DFT results

We ran r²SCAN on Cr₂MgSe₆Sn (R3) (600 K) and found that its lattice thermal conductivity is 2.2 W/(m K), its isotopically pure lattice thermal conductivity is 2.2 W/(m K), its lattice thermal conductivity in 100 nm grains is 1.6 W/(m K), its lattice thermal diffusivity is 1.2 mm²/s, its isochoric heat capacity is 1.84 MJ/(m³ K) and its heat capacity weighted anharmonic linewidth percent of frequency is 2.7.
We ran DD-RSH-CAM on RhSeBr (P3m1) (on the lattice of RhTeBr) and found that its calculated band gap is 2.0 eV.
When silicon clathrate VIII is calculated with r²SCAN, the energy above hull is 108 meV/atom, the cohesive energy is 4.56 eV/atom and the density is 2.11 g/cm³. Experimentally, Si (phase not stated) has a cohesive energy of 454 kJ/mol (formation enthalpy of monatomic gas) and a density of 2.33 g/cm³ (p+ diffused layer).
We ran r2SCAN+rVV10 on ZrSiO₄(100) (I4₁/amd) deposited on ScVO₄(100) (I4₁/amd) and found that its work of separation is 2.12 J/m², its shortest distance across is 2.08 Å and its interface dipole is -0.101 eV.
When BaCsO₄V (Pnma) is calculated with r²SCAN, the distance to the next valence band is 0.00 eV.
We ran r²SCAN on Ba2Sr5Au4 (C2/m) and found that its states at Fermi level with spin-orbit coupling is 0.60 per eV per atom.
When Sr2Bi2S5 (Pnma) is calculated with r²SCAN, the shear modulus is 19 GPa and the Young's modulus is 50 GPa.
When negative charge carriers (e⁻) in dolomite-type B₂O₆SnSr is calculated with HSE06+SOC, the highest power factor over relaxation time (300 K) is 3.5 ×10¹⁰ W/(m K² s), the highest power factor over relaxation time (600 K) is 9.9 ×10¹⁰ W/(m K² s) and the highest power factor over relaxation time (900 K) is 19 ×10¹⁰ W/(m K² s).
When GaSb₃Se₄Te₂ (R3m) is calculated with rVV10, the lowest optical phonon at the zone centre (negative if imaginary) is -26.17 cm⁻¹.
We ran r²SCAN on AgBaCu₂F₈ (I4̄) and found that its density is 5.41 g/cm³.
When Al₄O₉V₂ (P3̄c1) is calculated with HSE, the calculated band gap is 2.6 eV.
When BOS (P1) is calculated with r2SCAN and r2SCAN+rVV10, the static dielectric constant is 5.
When TiNbWIr (F-43m) is calculated with r²SCAN, the permittivity at 633 nm (ε1) is -10 and the permittivity at 633 nm (ε2) is 46.
We ran r2SCAN with HSE06 band edges on interstitial H in SrZnAsF (P4/nmm) (in the growth that favours it most) and found that its formation energy with Fermi level at valence band top (charge +1) is 1.19 eV and its formation energy with Fermi level at valence band top (charge -1) is 3.24 eV.
When ScGe(010) (Cmcm) on a KGa₃(112) (I4̄m2) substrate is calculated with r2SCAN+rVV10 with HSE06 band edges (remark: this method failed a lab check: a barrier's change between two metals on one substrate), the electron barrier is 0.41 eV and the hole barrier is 0.11 eV.
We ran rMS-RPBEl on the (101) surface of CaV2Ga4 (I4/mmm) (4.0 Å film) (remark: doubtful: it includes the strain energy of another functional's geometry) and found that its surface energy is 1.6 J/m².
We ran r²SCAN on Ca₂MgSr (P4/mmm) and found that its resistivity times mean free path along worst axis is 16.0 ×10⁻¹⁶ Ω m².
We ran r2SCAN shifted to the HSE06 gap on LiNb₇O₁₂ (P2₁/c) and found that its calculated onset above band gap is 0.07 eV, its onset of direct absorption at 10 per μm is 0.80 eV, its direct absorption at 589 nm is 14 per μm and its efficiency of an ideal solar cell 0.5 μm thick by direct absorption is 20.3 %.
We ran r²SCAN on LaAgSn2 (Cmcm) and found that its absorption of a small sphere in water (400 to 700 nm) is 15 μm²/μm³ and its absorption of a small sphere in water (700 to 1350 nm) is 6.2 μm²/μm³.
When C₂₂H₂₂CoN₈O₆S₂ (P1̄) is calculated with r2SCAN+rVV10, the energy above hull is 222 meV/atom, the cohesive energy is 4.95 eV/atom and the density is 1.66 g/cm³.
When MoS₂ monolayer in contact with Mg(101̄0) is calculated with r2SCAN+rVV10, the unrelaxed work of separation is 0.649 J/m², the spacing is 2.36 Å and the work function of the contact is 3.77 eV.
When baddeleyite-type hafnium oxide is calculated with evGW0, the calculated band gap is 6.4 eV. Experiment gives it a band gap of 5.8 eV (monoclinic).
We ran HSE on CdF₆GaLi (P3̄1c) and found that its calculated least direct gap is 6.87 eV and its calculated band gap with spin-orbit coupling is 6.85 eV.
We ran r2SCAN+U on Ac₃Cr₂LiO₉ (C2) and found that its largest spin moment within a sphere is 1.59 μB.
When Ti6CSb2 (I4/mmm) is calculated with r²SCAN, the states at Fermi level with spin-orbit coupling is 0.64 per eV per atom.
When GaSbSn (P3̄m1) (uniaxial strain ε = -3% along [11̄00]) is calculated with GGA-PBEsol, the lowest optical phonon at the zone centre (negative if imaginary) is 28.30 cm⁻¹.
When H₁₀Mg₃Na₄ (I4/mmm) is calculated with r²SCAN, the nearest neighbours (Mg–H) is 1.90 Å and the nearest neighbours (Na–H) is 2.24 Å.
We ran r²SCAN on S₉Sc₄Y₂ (P3̄c1) and found that its hole mass (in the ab plane) is 1.1 m_e and its hole mass (along c) is 0.61 m_e.
When SSe₂Zn₃ (Cc) is calculated with derived from AMSET without the carriers' screening of phonons (r2SCAN's bands fitted to HSE06's, with spin-orbit coupling), and from the phonons' Boltzmann equation (r2SCAN), the peak figure of merit with holes at 900 K for the lattice scaled from 300 K is 0.263.
When AsBiHf₂ (R3m) is calculated with r²SCAN, the electrons per atom (filled shells, As 4s) is 1.4, the band centre from the Fermi level (filled shells, As 4s) is -12.57 eV, the electrons per atom (filled shells, As 4p) is 3.7 and the band centre from the Fermi level (filled shells, As 4p) is -4.69 eV.
When Al₃As₄In₃N₂ (P3m1) is calculated with HSE, the density of states within about 0.4 eV of the Fermi level is 0.066 states/eV per atom.
When CsGaSe₃Sr (Cmcm) is calculated with HSE, the calculated band gap is 2.1 eV.